DFT results

SrCd2N2 (P-3m1)
functional: WC
volume of the unit cell (5 atoms): 80.71 Å³

Ru2Ge3 (P-4c2)
functional: r²SCAN
cell volume V (Z = 4): 305.2 Å³
volume per atom: 15.26 Å³

YCo3Zn2 (P6/mmm)
functional: r²SCAN
unit cell volume (Z = 1): 88.26 Å³

GaAl3AsSb3 (Cm)
functional: PET-OMAD-S (machine-learned potential)
cell volume: 437.7 Å³
number of formula units Z: 2

K2ZnNp3O12 (C2/m)
functional: r²SCAN
cell volume: 630.0 Å³
number of formula units Z: 2

Pd2In (R3m)
functional: r²SCAN+D3(BJ)-ATM
unit cell volume (hexagonal axes): 152.6 Å³
number of atoms in the cell: 9
volume per atom: 16.95 Å³

PbSnF8 (Cmmm)
functional: r²SCAN+rVV10
cell volume (Z = 2): 267.8 Å³
volume per atom: 13.39 Å³

GaAl3P4 (Amm2)
functional: GGA-PBEsol
unit cell volume (16 atoms): 326.2 Å³

Ag16Cu8TcP7Se32 (P1)
functional: r²SCAN
volume of the unit cell (64 atoms): 1469 Å³

Cs3Cl2Br (P-3m1)
functional: optB88-vdW
volume of the unit cell (Z = 1): 223.0 Å³

ScIr2AuB2 (Cmmm)
functional: PET-OMat-S (machine-learned potential)
cell volume V: 165.0 Å³
number of atoms in the cell: 12
volume per atom: 13.75 Å³

YMn9Si2 (I41/amd)
functional: r²SCAN
volume of the unit cell: 719.5 Å³
number of atoms in the cell: 48
volume per atom: 14.99 Å³